## Ga$_4$CdAs$_4$Se(11$\bar{2}$0) surface in R3m, rhombohedral, Ga4CdAs4Se-terminated, with Ga4CdAs4Se beneath
r2SCAN results
out-of-plane displacement of outer cadmium atoms (positive away from the slab centre): -0.20 angstrom
out-of-plane displacement of outer arsenic atoms (positive away from the slab centre): 0.18 angstrom
out-of-plane displacement of outer selenium atoms (positive away from the slab centre): 0.47 angstrom

## Na$_2$YMoO$_8$P(0 0 1) surface in Ibca, orthorhombic, terminated by 2 O, with Mo beneath
r2SCAN results
out-of-plane displacement of outer oxygen atoms (positive away from the slab centre): -0.06 angstrom

## Re3S4Br in #14, (001) surface plane, top layer Br, then S, ReS2 and 2 Re
r2SCAN results
out-of-plane displacement of outer bromine atoms (positive away from the slab centre): -0.20 angstrom

## beta-CuPd(1 1 1) surface, terminated by half a layer of Pd, with Cu beneath
r2SCAN results
out-of-plane displacement of outer palladium atoms (positive away from the slab centre): -0.19 angstrom

## magnesium titanium oxide (Mg$_2$Ti$_3$O$_8$) in C2/m, monoclinic, (1 0 0) surface plane, Mg-terminated, with 4 O beneath
r2SCAN results
out-of-plane displacement of outer magnesium atoms (positive away from the slab centre): -0.69 angstrom

## K3DyAs2S8 in C2/c, (010) surface, ending in K (out of KS2) over half a plane of K, 2 S (out of KS2) and 2 As
r2SCAN+rVV10 results
out-of-plane displacement of outer potassium atoms (positive away from the slab centre): -0.36 angstrom

## NiIn(BO3)2 in #2, (011) surface plane, top layer O, then O and NiInB2O2
r2SCAN+U results
out-of-plane displacement of outer oxygen atoms (positive away from the slab centre): 0.03 angstrom

## Ca2PN3 in Cmce, (010) surface, ending in Ca over N
r2SCAN results
out-of-plane displacement of outer calcium atoms (positive away from the slab centre): -0.16 angstrom

## Ca3AuN in Pm-3m, (110) surface, ending in half a plane of Ca over CaAuN
r2SCAN results
out-of-plane displacement of outer calcium atoms (positive away from the slab centre): -0.35 angstrom

## MnRu in Pm-3m, (110) surface, ending in MnRu over MnRu
r2SCAN results
out-of-plane displacement of outer manganese atoms (positive away from the slab centre): 0.10 angstrom
out-of-plane displacement of outer ruthenium atoms (positive away from the slab centre): -0.16 angstrom

## BiGe$_4$Te$_5$(0 1 3) surface in Immm, orthorhombic, terminated by half a layer of Te, with Ge beneath
r2SCAN+rVV10 results
out-of-plane displacement of outer tellurium atoms (positive away from the slab centre): 0.00 angstrom

## calcium hydroxide chloride(10$\bar{1}$0) surface in P6$_3$mc, hexagonal, terminated by half a layer of O$_2$H$_2$, with CaCl beneath
r2SCAN results
out-of-plane displacement of outer oxygen atoms (positive away from the slab centre): -0.18 angstrom
out-of-plane displacement of outer hydrogen atoms (positive away from the slab centre): 0.22 angstrom

## CoSn(BO3)2 in R-3, (0001) surface, ending in half a plane of Co over BO3
r2SCAN+U results
out-of-plane displacement of outer cobalt atoms (positive away from the slab centre): -0.64 angstrom

## La5Sn3O in I4/mcm, (101) surface, ending in half a plane of La over Sn
r2SCAN results
out-of-plane displacement of outer lanthanum atoms (positive away from the slab centre): -0.39 angstrom

## bismuth iron oxide (Bi$_3$FeO$_6$) in Cmc2$_1$, orthorhombic, (0 1 0) surface plane, terminated by 2 O, with O beneath
r2SCAN+U results
out-of-plane displacement of outer oxygen atoms (positive away from the slab centre): -0.11 angstrom

## NiAs-type NiBi in P63/mmc, (0001) surface, ending in half a plane of Bi over Ni
r2SCAN results
out-of-plane displacement of outer bismuth atoms (positive away from the slab centre): -0.06 angstrom

## silver nickel fluoride (AgNiF$_5$) in C2/c, monoclinic, (1 0 0) surface plane, F-terminated, with F and AgNiF beneath
r2SCAN+U results
out-of-plane displacement of outer fluorine atoms (positive away from the slab centre): 0.02 angstrom

## yttrium platinum silicide (YPt$_2$Si$_2$) in P4/nmm, tetragonal, (1 0 0) surface plane, YPt$_2$Si$_2$-terminated, with YPt$_2$Si$_2$ beneath
r2SCAN results
out-of-plane displacement of outer yttrium atoms (positive away from the slab centre): -0.15 angstrom

## lanthanum tin oxide (La$_6$Sn$_3$O$_2$) in I4/mmm, tetragonal, (0 0 1) surface plane, La-terminated, with Sn beneath
r2SCAN results
out-of-plane displacement of outer lanthanum atoms (positive away from the slab centre): -0.09 angstrom

## Li-Ba-Bi compound Li$_4$Ba$_3$Bi$_4$ in Immm, orthorhombic, (0 1 1) surface plane, LiBa-terminated, with Bi beneath
r2SCAN+rVV10 results
out-of-plane displacement of outer lithium atoms (positive away from the slab centre): -0.26 angstrom
out-of-plane displacement of outer barium atoms (positive away from the slab centre): -0.01 angstrom

## strontium iridium boride (SrIr$_2$B$_2$) in Fddd, orthorhombic, (0 1 0) surface plane, B-terminated, with SrIr$_2$ beneath
r2SCAN results
out-of-plane displacement of outer boron atoms (positive away from the slab centre): -0.27 angstrom

## chromium(V) fluoride(0 1 0) surface in Pbcm, orthorhombic, terminated by 2 F, with F and Cr beneath
r2SCAN+U+rVV10 results
out-of-plane displacement of outer fluorine atoms (positive away from the slab centre): 0.02 angstrom

## RbSm3F10 in Fm-3m, (100) surface, ending in Sm over half a plane of Rb and 4 F
r2SCAN results
out-of-plane displacement of outer samarium atoms (positive away from the slab centre): -1.11 angstrom

## Y3Se4 in C2/m, (201) surface, ending in Se over Y
r2SCAN+rVV10 results
out-of-plane displacement of outer selenium atoms (positive away from the slab centre): -0.03 angstrom

## praseodymium osmium boride (PrOs$_4$B$_4$) in P4$_2$/n, tetragonal, (1 1 0) surface plane, terminated by half a layer of Pr, with B beneath
r2SCAN results
out-of-plane displacement of outer praseodymium atoms (positive away from the slab centre): -0.23 angstrom

## cubic double perovskite barium yttrium niobate(1 1 1) surface, terminated by half a layer of Y, with BaO$_3$ beneath
r2SCAN results
out-of-plane displacement of outer yttrium atoms (positive away from the slab centre): -0.19 angstrom

## Pd8Ge in I4/mmm, (100) surface, ending in half a plane of Pd2Ge over 3 Pd
r2SCAN results
out-of-plane displacement of outer palladium atoms (positive away from the slab centre): -0.09 angstrom
out-of-plane displacement of outer germanium atoms (positive away from the slab centre): -0.38 angstrom

## KCdZn$_2$B$_2$O$_6$F(10$\bar{1}$0) surface in P$\bar{3}$1c, trigonal, terminated by Zn$_2$F (out of Zn$_2$B$_2$O$_2$F), with 2 O, B$_2$O$_2$ (out of Zn$_2$B$_2$O$_2$F) and 2 O beneath
r2SCAN results
out-of-plane displacement of outer zinc atoms (positive away from the slab centre): -0.43 angstrom
out-of-plane displacement of outer fluorine atoms (positive away from the slab centre): -0.37 angstrom

## half-Heusler yttrium palladium bismuthide(1 0 0) surface, terminated by half a layer of Pd, with YBi beneath
r2SCAN results
out-of-plane displacement of outer palladium atoms (positive away from the slab centre): -0.42 angstrom

## chalcopyrite ZnGeAs2 in I-42d, (110) surface, ending in ZnGeAs2 over ZnGeAs2
r2SCAN results
out-of-plane displacement of outer zinc atoms (positive away from the slab centre): -0.44 angstrom
out-of-plane displacement of outer germanium atoms (positive away from the slab centre): -0.45 angstrom

## europium gold antimonide (EuAuSb) in P6$_3$/mmc, hexagonal, (10$\bar{1}$2) surface plane, AuSb-terminated, with 2 Eu beneath
r2SCAN+rVV10 results
out-of-plane displacement of outer gold atoms (positive away from the slab centre): -0.50 angstrom
out-of-plane displacement of outer antimony atoms (positive away from the slab centre): 0.09 angstrom

## potassium ytterbium sulfide (KYbS$_2$) in R$\bar{3}$m, rhombohedral, (0001) surface plane, terminated by half a layer of K, with S beneath
r2SCAN results
out-of-plane displacement of outer potassium atoms (positive away from the slab centre): -0.33 angstrom